InBiSe$_3$ [R3m] by r2SCAN+rVV10 -> isochoric heat capacity (50 K) 60.5 J/(mol K), isochoric heat capacity (100 K) 98.5 J/(mol K), isochoric heat capacity (200 K) 117.0 J/(mol K), isochoric heat capacity (298 K) 121.0 J/(mol K), isochoric heat capacity (600 K) 124.0 J/(mol K), isochoric heat capacity (1000 K) 124.5 J/(mol K)
Mn$_2$ZnMgO$_6$ [R3] by r2SCAN+U -> isochoric heat capacity (50 K) 14 J/(mol K), isochoric heat capacity (100 K) 53 J/(mol K), isochoric heat capacity (200 K) 132 J/(mol K), isochoric heat capacity (298 K) 179 J/(mol K), isochoric heat capacity (600 K) 228 J/(mol K), isochoric heat capacity (1000 K) 241 J/(mol K)
Cu3Si [Pm-3m] by r2SCAN -> isochoric heat capacity (50 K) 22.0 J/(mol K), isochoric heat capacity (100 K) 58.0 J/(mol K), isochoric heat capacity (200 K) 85.2 J/(mol K), isochoric heat capacity (298 K) 92.8 J/(mol K), isochoric heat capacity (600 K) 98.0 J/(mol K), isochoric heat capacity (1000 K) 99.2 J/(mol K)
NaCaSiO$_4$H [P2$_1$] by r2SCAN -> isochoric heat capacity (50 K) 19.2 J/(mol K), isochoric heat capacity (100 K) 56.0 J/(mol K), isochoric heat capacity (200 K) 104.0 J/(mol K), isochoric heat capacity (298 K) 129.6 J/(mol K), isochoric heat capacity (600 K) 167.2 J/(mol K), isochoric heat capacity (1000 K) 184.0 J/(mol K)
Sn$_2$Ru$_3$Nb$_2$ [R3m] by r2SCAN -> isochoric heat capacity (50 K) 37.8 J/(mol K), isochoric heat capacity (100 K) 105.0 J/(mol K), isochoric heat capacity (200 K) 151.9 J/(mol K), isochoric heat capacity (298 K) 163.8 J/(mol K), isochoric heat capacity (600 K) 171.5 J/(mol K), isochoric heat capacity (1000 K) 173.6 J/(mol K)
CoCaBaN$_2$ [C2/m] by r2SCAN -> isochoric heat capacity (50 K) 25.5 J/(mol K), isochoric heat capacity (100 K) 57.0 J/(mol K), isochoric heat capacity (200 K) 91.5 J/(mol K), isochoric heat capacity (298 K) 106.5 J/(mol K), isochoric heat capacity (600 K) 119.5 J/(mol K), isochoric heat capacity (1000 K) 122.5 J/(mol K)
Ge$_3$Te$_2$Se [P3m1] by r2SCAN+rVV10 -> isochoric heat capacity (50 K) 73.2 J/(mol K), isochoric heat capacity (100 K) 120.6 J/(mol K), isochoric heat capacity (200 K) 141.0 J/(mol K), isochoric heat capacity (298 K) 145.8 J/(mol K), isochoric heat capacity (600 K) 148.8 J/(mol K), isochoric heat capacity (1000 K) 149.4 J/(mol K)
CaGeWO$_6$ [P-31c] by r2SCAN -> isochoric heat capacity (50 K) 25.2 J/(mol K), isochoric heat capacity (100 K) 64.8 J/(mol K), isochoric heat capacity (200 K) 126.9 J/(mol K), isochoric heat capacity (298 K) 164.7 J/(mol K), isochoric heat capacity (600 K) 205.2 J/(mol K), isochoric heat capacity (1000 K) 216.9 J/(mol K)
Rh$_2$BaGe$_4$S$_6$ [Pbca] by r2SCAN -> isochoric heat capacity (50 K) 64 J/(mol K), isochoric heat capacity (100 K) 164 J/(mol K), isochoric heat capacity (200 K) 261 J/(mol K), isochoric heat capacity (298 K) 292 J/(mol K), isochoric heat capacity (600 K) 316 J/(mol K), isochoric heat capacity (1000 K) 321 J/(mol K)
orthorhombic Cu2GeSe3 [Imm2] by r2SCAN -> isochoric heat capacity (50 K) 52.8 J/(mol K), isochoric heat capacity (100 K) 102.6 J/(mol K), isochoric heat capacity (200 K) 134.4 J/(mol K), isochoric heat capacity (298 K) 142.2 J/(mol K), isochoric heat capacity (600 K) 147.6 J/(mol K), isochoric heat capacity (1000 K) 148.8 J/(mol K); vs expt.: heat capacity = 148 J/(mol K) (300 K)
CoAgF$_6$ [P-1] by r2SCAN+U+rVV10 -> isochoric heat capacity (50 K) 35.2 J/(mol K), isochoric heat capacity (100 K) 84.8 J/(mol K), isochoric heat capacity (200 K) 140.8 J/(mol K), isochoric heat capacity (298 K) 166.4 J/(mol K), isochoric heat capacity (600 K) 189.6 J/(mol K), isochoric heat capacity (1000 K) 196.0 J/(mol K)
MoTeO$_6$ [R-3] by r2SCAN -> isochoric heat capacity (50 K) 14.4 J/(mol K), isochoric heat capacity (100 K) 51.2 J/(mol K), isochoric heat capacity (200 K) 112.0 J/(mol K), isochoric heat capacity (298 K) 144.8 J/(mol K), isochoric heat capacity (600 K) 181.6 J/(mol K), isochoric heat capacity (1000 K) 192.8 J/(mol K)
RbSm2CuS4 [Cmcm, orthorhombic] by r2SCAN -> isochoric heat capacity (50 K) 65.6 J/(mol K), isochoric heat capacity (100 K) 127.2 J/(mol K), isochoric heat capacity (200 K) 173.6 J/(mol K), isochoric heat capacity (298 K) 187.2 J/(mol K), isochoric heat capacity (600 K) 196.0 J/(mol K), isochoric heat capacity (1000 K) 198.4 J/(mol K)
jacobsite (Fe$_2$MnO$_4$) by r2SCAN+U -> isochoric heat capacity (50 K) 14.0 J/(mol K), isochoric heat capacity (100 K) 49.0 J/(mol K), isochoric heat capacity (200 K) 107.8 J/(mol K), isochoric heat capacity (298 K) 136.5 J/(mol K), isochoric heat capacity (600 K) 163.8 J/(mol K), isochoric heat capacity (1000 K) 170.1 J/(mol K); vs expt.: heat capacity = 149.22 J/(mol K) (298 K)
cubic CoGe by r2SCAN -> isochoric heat capacity (50 K) 9.2 J/(mol K), isochoric heat capacity (100 K) 27.4 J/(mol K), isochoric heat capacity (200 K) 42.0 J/(mol K), isochoric heat capacity (298 K) 46.2 J/(mol K), isochoric heat capacity (600 K) 49.0 J/(mol K), isochoric heat capacity (1000 K) 49.6 J/(mol K)
HfHo$_2$S$_5$ [Pnma] by r2SCAN -> isochoric heat capacity (50 K) 48.0 J/(mol K), isochoric heat capacity (100 K) 108.8 J/(mol K), isochoric heat capacity (200 K) 164.8 J/(mol K), isochoric heat capacity (298 K) 182.4 J/(mol K), isochoric heat capacity (600 K) 195.2 J/(mol K), isochoric heat capacity (1000 K) 197.6 J/(mol K)
SnCa$_5$S$_6$ [C2/m] by r2SCAN -> isochoric heat capacity (50 K) 64 J/(mol K), isochoric heat capacity (100 K) 173 J/(mol K), isochoric heat capacity (200 K) 257 J/(mol K), isochoric heat capacity (298 K) 278 J/(mol K), isochoric heat capacity (600 K) 294 J/(mol K), isochoric heat capacity (1000 K) 298 J/(mol K)
Nb$_2$CS MAX phase [P6$_3$/mmc] by r2SCAN -> isochoric heat capacity (50 K) 14.8 J/(mol K), isochoric heat capacity (100 K) 41.2 J/(mol K), isochoric heat capacity (200 K) 69.2 J/(mol K), isochoric heat capacity (298 K) 82.0 J/(mol K), isochoric heat capacity (600 K) 94.4 J/(mol K), isochoric heat capacity (1000 K) 97.6 J/(mol K)
RuInSr$_2$O$_6$ [P2$_1$/c] by r2SCAN -> isochoric heat capacity (50 K) 37 J/(mol K), isochoric heat capacity (100 K) 97 J/(mol K), isochoric heat capacity (200 K) 169 J/(mol K), isochoric heat capacity (298 K) 203 J/(mol K), isochoric heat capacity (600 K) 235 J/(mol K), isochoric heat capacity (1000 K) 244 J/(mol K)
Ni4Pt [I4/m] by r2SCAN -> isochoric heat capacity (50 K) 25.0 J/(mol K), isochoric heat capacity (100 K) 71.5 J/(mol K), isochoric heat capacity (200 K) 107.0 J/(mol K), isochoric heat capacity (298 K) 116.0 J/(mol K), isochoric heat capacity (600 K) 122.5 J/(mol K), isochoric heat capacity (1000 K) 124.0 J/(mol K)
BeCu$_2$SiSe$_4$ [I-42m] by r2SCAN -> isochoric heat capacity (50 K) 53.6 J/(mol K), isochoric heat capacity (100 K) 109.6 J/(mol K), isochoric heat capacity (200 K) 160.8 J/(mol K), isochoric heat capacity (298 K) 179.2 J/(mol K), isochoric heat capacity (600 K) 193.6 J/(mol K), isochoric heat capacity (1000 K) 197.6 J/(mol K)
Al$_3$O$_7$P [R3m] by r2SCAN -> isochoric heat capacity (50 K) 12 J/(mol K), isochoric heat capacity (100 K) 47 J/(mol K), isochoric heat capacity (200 K) 120 J/(mol K), isochoric heat capacity (298 K) 169 J/(mol K), isochoric heat capacity (600 K) 235 J/(mol K), isochoric heat capacity (1000 K) 258 J/(mol K)
ScIn(AsO4)2 [I-4m2, tetragonal] by r2SCAN -> isochoric heat capacity (50 K) 29 J/(mol K), isochoric heat capacity (100 K) 91 J/(mol K), isochoric heat capacity (200 K) 174 J/(mol K), isochoric heat capacity (298 K) 217 J/(mol K), isochoric heat capacity (600 K) 270 J/(mol K), isochoric heat capacity (1000 K) 288 J/(mol K)
NbTaO$_2$N$_2$ [C2/m] by r2SCAN -> isochoric heat capacity (50 K) 15.6 J/(mol K), isochoric heat capacity (100 K) 46.2 J/(mol K), isochoric heat capacity (200 K) 88.2 J/(mol K), isochoric heat capacity (298 K) 111.0 J/(mol K), isochoric heat capacity (600 K) 136.8 J/(mol K), isochoric heat capacity (1000 K) 144.6 J/(mol K)